{"compound": "MnCuAu₅", "space_group": "P4/mmm, No. 123", "method": "r2SCAN+SOC", "MCA constant [MJ/m³]": 0.85, "magnetocrystalline anisotropy energy [meV per magnetic atom]": 0.64}
{"compound": "ScMo₂O₆", "space_group": "P4₂/mnm, No. 136", "method": "HSE06", "remark": "the magnetic order is undecided", "largest site-resolved magnetic moment [Bohr magnetons]": 0.84, "Js [T]": 0.34, "energy change from FM to the most stable non-FM ordering [meV per magnetic atom]": 3}
{"compound": "CuInO₃", "space_group": "R3m, No. 160", "method": "r2SCAN", "number of electrons in occupied 2p states per O atom": 4.9, "DOS-weighted average of E − EF over occupied O 2p states [eV]": -3.83}
{"compound": "Bi₂O₂S", "space_group": "P-3m1, No. 164", "method": "r2SCAN", "NN Bi–O separation [Å]": 2.32, "NN Bi–S separation [Å]": 2.97}
{"compound": "La₄SnPTe₂", "space_group": "P2/m, No. 10", "method": "r2SCAN+rVV10", "spectral position of the reflectivity minimum [nm]": 620, "dip reflectance [%]": 29}
{"compound": "SrMg₂Sb₂O₈", "space_group": "P-3, No. 147", "method": "DSH", "calculated minimum direct band gap [eV]": 6.450}
{"compound": "TlCu2InCl6", "space_group": "R-3", "system": "Sn substituting for In, 1 in 4", "method": "HSE06", "calculated widest gap in the density of states around EF [eV]": 1.797, "calculated energy of the lowest unoccupied state relative to the highest occupied state [eV]": 0.000}
{"compound": "SiSe", "space_group": "Cmc21", "method": "phonons at Γ and the response to a field (r2SCAN)", "ε_static as supplied to AMSET": 10.1, "effective POP energy [meV]": 15}